DFT (PBE) gives AlGaSb2 (P-4m2, tetragonal) (remark: doubtful: the result may have an error that comes from the set-up or the analysis) a lowest optical phonon frequency at Γ (imaginary shown as negative) of -67.49 1/cm.
DFT (PBEsol) gives IrSiV (F-43m, cubic) a lowest optical phonon frequency at Γ (imaginary shown as negative) of 255.4 1/cm.
MACE-MPA-0 (machine-learned potential) predicts that CaO2RuS (P4/mmm, tetragonal) has a lowest optical phonon frequency at Γ (imaginary shown as negative) of -216.8 1/cm.
PET-OMat-S (machine-learned potential) gives hexagonal B2Ti (ε_biax = +1% in the (0001) plane) a lowest optical phonon frequency at Γ (imaginary shown as negative) of 494.1 1/cm.